Computed values

At the PBEsol level, CsCNTe (space group Pnma, no. 62) shows a unit-cell volume of 479.7 Å³ and a number of formula units Z of 4.